When the (001) facet of Cs2Ni(NO3)4 (P-1, No. 2) (terminated by CsO over O) is calculated with r2SCAN+U, the position of filled surface states above the valence band edge is 0.16 eV and the isotropic part of the surface stress tensor (positive for tension) is 0.1 N/m.
We ran DFT-r2SCAN on the (001) facet of BaSr2ZnO4 (Cmcm, No. 63) (terminated by half a plane of BaZnO over O) and found that its position of filled surface states above the valence band edge is 0.26 eV, its unoccupied surface-state position below the conduction band edge is 0.39 eV and its isotropic part of the surface stress tensor (positive for tension) is 0.2 N/m.
We ran DFT-r2SCAN on the (101) facet of matlockite-type barium fluorochloride (terminated by Cl over F) and found that its position of filled surface states above the valence band edge is 0.39 eV and its isotropic part of the surface stress tensor (positive for tension) is 0.8 N/m.
When the (100) facet of YAlGeO5 (Pbam, No. 55) (terminated by 2 O over Ge, 2 O, Y and Al2O2) is calculated with DFT-r2SCAN, the position of filled surface states above the valence band edge is 0.67 eV, the unoccupied surface-state position below the conduction band edge is 0.58 eV and the isotropic part of the surface stress tensor (positive for tension) is 0.5 N/m.
When the (312) facet of ordered Ba0.8Sr0.2F2 (I4/m, No. 87) (terminated by Ba4SrF10 over Ba4SrF10) is calculated with DFT-r2SCAN, the position of filled surface states above the valence band edge is 0.47 eV and the isotropic part of the surface stress tensor (positive for tension) is 0.3 N/m.
When the (11-20) surface of 2H-BaNiO3 (P63/mmc) (ending in O over BaNiO) is calculated with r2SCAN+U, the position of filled surface states above the valence band edge is 0.65 eV and the isotropic part of the surface stress tensor (positive for tension) is -0.2 N/m.
We ran r2SCAN+rVV10 on the (010) facet of Ca6Te5Se (C2/m, No. 12) (terminated by Ca2Te2 over Ca2TeSe) and found that its position of filled surface states above the valence band edge is 0.45 eV and its isotropic part of the surface stress tensor (positive for tension) is 0.6 N/m.
When the (010) facet of double perovskite NaCa2IO6 (terminated by O over O) is calculated with DFT-r2SCAN, the position of filled surface states above the valence band edge is 0.62 eV and the isotropic part of the surface stress tensor (positive for tension) is -0.3 N/m.
We ran r2SCAN+U+rVV10 on the (20-1) facet of CsTiBr3 (C2/m, No. 12) (terminated by half a plane of Br over Ti and, on the other side, terminated by half a plane of Br over CsBr) and found that its position of filled surface states above the valence band edge is 0.17 eV and its average isotropic surface stress (positive = tensile) is 0.2 N/m.
We ran DFT-r2SCAN on the (221) surface of LaCuO3 (Pm-3m) (ending in half a plane of CuO2 over LaO) and found that its position of filled surface states above the valence band edge is 0.10 eV and its isotropic part of the surface stress tensor (positive for tension) is 0.7 N/m.
When the (101) facet of orthorhombic bismuth sulfide (terminated by S over S) is calculated with r2SCAN+rVV10, the position of filled surface states above the valence band edge is 0.27 eV and the isotropic part of the surface stress tensor (positive for tension) is 0.3 N/m.
When the (011) surface of C24H32CuN4O6 (P-1) (ending in 2 H (out of C2H3) over O, H (out of 3 H), 2 H (out of 3 H), 2 H, C, N, C2H (out of C2H3) and 2 C) is calculated with r2SCAN+rVV10, the position of filled surface states above the valence band edge is 0.13 eV and the isotropic part of the surface stress tensor (positive for tension) is 0.1 N/m.
When the (311) facet of cubic potassium hexabromostannate (terminated by Br (out of KBr3) over KBr2 (out of KBr3) and Sn) is calculated with r2SCAN+rVV10, the position of filled surface states above the valence band edge is 0.17 eV and the isotropic part of the surface stress tensor (positive for tension) is -0.1 N/m.
We ran DFT-r2SCAN on the (001) facet of BaAu2O4 (I4_1/a, No. 88) (terminated by half a plane of Au over 2 O) and found that its position of filled surface states above the valence band edge is 0.90 eV, its unoccupied surface-state position below the conduction band edge is 0.35 eV and its isotropic part of the surface stress tensor (positive for tension) is -0.5 N/m.
We ran r2SCAN+rVV10 on the (110) facet of La4N2Se3 (C2/c, No. 15) (terminated by Se over La) and found that its position of filled surface states above the valence band edge is 0.12 eV and its isotropic part of the surface stress tensor (positive for tension) is 0.5 N/m.
We ran DFT-r2SCAN on the (112) surface of CaZnF4 (I41/a) (ending in F over 2 F) and found that its position of filled surface states above the valence band edge is 0.73 eV and its isotropic part of the surface stress tensor (positive for tension) is 1.0 N/m.